Simulation summary

Nd2MoTe4O14 (P-1) was studied in HSE (remark: 4f levels left out), where its calculated E_gap equals 4.42 eV.

Within r2SCAN+U, 8H-barium manganese trioxide (P63/mmc) is found to have a ρ of 6.07 g/cm3 and an E_compound − E_competing phases of -26 meV/atom. In the lab, BaMnO3 (β, hexagonal, P63/mmc) shows a density of 6.07 g/cm³ (pycnometry).

Within r2SCAN with spin–orbit coupling, Sc2Te3 (P21/m) (remark: The undoped crystal's own electrons and holes change the coefficient by 10 μV/K or more up to 10¹⁸ per cm³ at 300 K, up to 10¹⁹ at 600 K and up to 10²⁰ at 900 K, and the second set's often at heavier doping and lower temperature too. Those values hang on the gap, and on giving electrons and holes the same relaxation time. r2SCAN usually makes a gap too narrow. HSE06 gives these bands a gap of 0.56 eV) is found to have a Seebeck coefficient at zero doping and 300 K with 1/τ(E) ∝ DOS(E) of 343 uV/K, a Seebeck coefficient at zero doping and 600 K with 1/τ(E) ∝ DOS(E) of 196 uV/K and a Seebeck coefficient at zero doping and 900 K with 1/τ(E) ∝ DOS(E) of 155 uV/K.

GaAl3N2Sb2 (P3m1) was studied in GGA-PBEsol, where its formation energy per atom equals -0.29 eV/atom.

Within SevenNet-0 (machine-learned potential), Pd4Mg3Al (P4/mmm) (P4/mmm ordering, 33% unlike pairs) is found to have a V/N of 15.8 Å³/atom.

Cu2Au2Si (Fmm2) was studied in r²SCAN, where its ε_2^inter(3 eV) equals 18 and its ε_2^inter(5 eV) equals 5.9.

Within r²SCAN, perovskite europium titanium oxide (Pm-3m) is found to have a Re ε_r at 633 nm wavelength of 3.4 and an Im(ε) at 633 nm of 1.5.

Rh7Ge (Fm-3m) was studied in r²SCAN, where its d_NN(Rh–Ge) equals 2.69 angstrom and its minimum Rh–Rh interatomic distance equals 2.69 angstrom.

Cs2O8IBr (I-4m2) (+0.5% biaxial strain in the (001) plane) was studied in r2SCAN+D3(BJ)-ATM, where its lowest zone-center optical phonon frequency (negative if imaginary) equals -44.67 1/cm, its ⟨ε_∞⟩ equals 2.479, its static refractive index n(0) averaged over directions equals 1.575 and its double refraction (n_e − n_o) equals -0.006.

Substitutional Ag on the Sn site in tetragonal rutile stannic oxide (at the allowed chemical potentials that minimize its formation energy) was studied in r2SCAN with HSE06 band edges, where its energy of formation for net charge -1 with the electron chemical potential at the VBM equals 5.53 eV and its energy of formation for net charge -2 with the electron chemical potential at the VBM equals 8.72 eV.

Within r²SCAN, SrPd5P2 (Immm) is found to have a ρ of 8.29 g/cm3.

Substitutional Sn on the As site in pyrite-type platinum diarsenide (at the allowed chemical potentials that minimize its formation energy) was studied in r2SCAN with HSE06 band edges, where its energy of formation for net charge 0 with the electron chemical potential at the VBM equals 1.02 eV and its energy of formation for net charge -1 with the electron chemical potential at the VBM equals 1.02 eV.

Substitutional Li on the Zn site in zinc orthoarsenate (P21/c) (4e site (0.02, 0.14, 0.61)) was studied in DD-RSH-CAM (remark: further charges may be stable), where its acceptor ionization energy (0/-1) equals 1.27 eV and its acceptor level (0/-1) below E_c equals 5.46 eV.

Within r2SCAN+rVV10, C22H22O4 (P-1) is found to have an elastic stiffness constant C11 of 15.6 GPa, an elastic stiffness constant C12 of 10.8 GPa, an elastic stiffness constant C13 of 6.8 GPa, an elastic stiffness constant C22 of 15.1 GPa, an elastic stiffness constant C23 of 6.8 GPa and an elastic stiffness constant C33 of 60.2 GPa.

Rh8Cu (I4/mmm) was studied in SevenNet-l3i5 (machine-learned potential), where its shear modulus (VRH average) equals 95.83 GPa, its Hill-averaged Young's modulus equals 254.1 GPa, its c11 equals 403.9 GPa, its c12 equals 119.2 GPa, its c13 equals 207.6 GPa and its c33 equals 313.6 GPa.

Within r²SCAN, MgIr2Ge (P4/mmm) is found to have a d_NN(Ir–Ge) of 2.64 angstrom and a d_NN(Mg–Ir) of 2.64 angstrom.

Within r2SCAN+rVV10 with HSE06 band edges, a film of fcc Cu(100) on cation-ordered rock-salt Li3NbO4(100) (remark: this method failed a lab check: a barrier's change between two metals on one substrate) is found to have a Schottky barrier height for electrons of 1.35 eV and a Schottky barrier height for holes of 4.14 eV.

Within PBE0, a complex of Cu at an interstitial site and substitutional In on the Hf site in monoclinic hafnium dioxide (P21/c) (remark: the host may rearrange around In_Hf–Cu_i(-2)) is found to have a complex binding energy ((In_Hf–Cu_i)^{-2} formed from In_Hf^{-1} + Cu_i^{-1}, energy cost of separating the pair) of 0.15 eV.

Sc2Ga8Al (P4/mmm) was studied in r²SCAN, where its d_NN(Ga–Al) equals 2.67 angstrom, its minimum Ga–Ga interatomic distance equals 2.84 angstrom and its d_NN(Sc–Ga) equals 2.84 angstrom.

MgRh2Bi (P4/mmm) was studied in r²SCAN, where its average interband contribution to Im(ε) in the 800–2500 nm range equals 22.

uranium monobismuthide (R-3m) was studied in r2SCAN+rVV10, where its compression modulus equals 58 GPa.

Within r2SCAN with spin–orbit coupling, Ca5Ti2N6 (P-1) is found to have a spin-splitting energy ΔE (VB) of 0.00 meV, a valence-band spin-splitting coefficient α of 0.00 eV Å, a CB spin splitting of 0.00 meV and a spin-splitting coefficient α_CB of 0.00 eV Å.

Ag2CdSiS4 (I-42m) was studied in PET-MAD-S 1.6 (machine-learned potential), where its shear modulus (VRH average) equals 16.80 GPa, its Hill-averaged Young's modulus equals 46.09 GPa, its c11 equals 73.26 GPa, its c12 equals 54.05 GPa, its c13 equals 51.36 GPa and its c33 equals 78.61 GPa.

Within r²SCAN, Lu5NiPb3 (P63/mcm) is found to have a V_zz(Ni) of -2.29 ×10²¹ V/m², a Ni quadrupolar asymmetry parameter η_Q of 0.00, a magnitude of the Ni quadrupole coupling constant of 8.95 MHz, a highest Ni NQR frequency of 4.48 MHz, a V_zz(Pb) of 27.8 ×10²¹ V/m² and a Pb quadrupolar asymmetry parameter η_Q of 0.31.

LaIn4AgS8 (R3m) was studied in PET-OMat-S (machine-learned potential), where its lowest zone-center optical phonon frequency (negative if imaginary) equals 27.22 1/cm.

Cr3BO6 (Pnma) was studied in r2SCAN+U, where its m_e* equals 23.00 m_e.

NaAuSnSe2 (P2/c) was studied in r²SCAN, where its lowest zone-center optical phonon frequency (negative if imaginary) equals 25.08 1/cm, its ⟨ε_∞⟩ equals 7.972 and its static refractive index n(0) averaged over directions equals 2.824.

Within HSE, BaAg2Al3 (P6/mmm) is found to have a DOS within ~0.2 eV of E_F of 0.312 states/eV per atom.

CaTa2O3(PO4)2 (C2/c) was studied in r²SCAN, where its electronic dielectric constant equals 3.52, its vibrational part of the static dielectric constant equals 11.8, its refractive index equals 1.88, its Δn equals 0.061, its optical reflectivity at photon energies below E_g equals 0.093 and its electronic polarizability α_e equals 23.0 Å³ per formula unit.

Ba3PbF8 (I4/mmm) was studied in r²SCAN, where its average net Bader charge per Ba atom equals 1.72 e, its average net Bader charge per Pb atom equals 1.62 e and its average net Bader charge per F atom equals -0.85 e.

Within AMSET (on r2SCAN's bands), Cu2GaAl3P2Se4 (C2) (light: 638, lifetime: 1, gap: HSE06, bands: semilocal) is found to have a μ_n in the cell of 383.8 cm²/Vs and a hole mobility (μ_h) of the cell's absorber of 68.4 cm²/Vs.

CsCl-type RhIn (Pm-3m) (+3% biaxial strain in the (001) plane, other dimensions held) was studied in r²SCAN, where its DOS within ~0.2 eV of E_F equals 0.537 states/eV per atom, its Fermi velocity averaged over the Fermi surface equals 4.104 10⁵ m/s, its E(ε) − E(0) equals 28.11 meV/atom and its avg. in-plane stress (+ = tension) equals 9.019 GPa.